First-principles data

With DFT (r2SCAN), we obtain for P2O5 [C2] a conventional cell volume (Z = 2) of 173.9 Å³.

With MACE-MPA-0 (machine-learned potential), we obtain for Ni2AgAl4 [R3m] a conventional cell volume (hexagonal axes, Z = 3) of 305.4 Å³.

With DFT (r2SCAN), we obtain for brannerite-type MgV2O6 [C2/m] a conventional cell volume of 202.5 Å³ and a number of atoms in the cell of 18.

Calculations on tetragonal chromium monoboride with MACE-MPA-0 (machine-learned potential) yield a conventional cell volume of 131.5 Å³ and a number of atoms in the cell of 16.

Calculations on BiTaC2 [P63mc] with PET-OMAD-S+D3(BJ) (machine-learned potential) (remark: doubtful: it relaxed to a cell whose proportions differ from the given one's by over 8%) yield a conventional cell volume (8 atoms) of 138.3 Å³.

Calculations on Cu5O4(PO4)2 [Pc] with DFT (r2SCAN) yield a conventional cell volume (Z = 2) of 411.9 Å³ and a volume per atom of 10.84 Å³.

Calculations on TiTa6V12WS38 [P1] with DFT (r2SCAN) yield a conventional cell volume (58 atoms) of 1128 Å³ and a volume per atom of 19.44 Å³.

With DFT (PBEsol), we obtain for GaAl3N4 [Cc] a conventional cell volume (32 atoms) of 342.0 Å³.

With DFT (PBEsol), we obtain for RbKNa2S2 [P4mm] a conventional cell volume of 157.9 Å³ and a number of formula units Z of 1.

With PET-OMat-S (machine-learned potential), we obtain for CsVAs2S7 [C2] a conventional cell volume of 647.2 Å³ and a number of atoms in the cell of 22.

Calculations on NaAuSe [Cmcm] with DFT (PBEsol) (remark: doubtful: it relaxed to a cell whose proportions differ from the given one's by over 8%) yield a conventional cell volume of 289.6 Å³, a number of formula units Z of 4 and a volume per atom of 24.13 Å³.

Calculations on Cd2Si2PAs3 [C2] with HISS+SOC yield a conventional cell volume of 366.1 Å³ and a number of formula units Z of 2.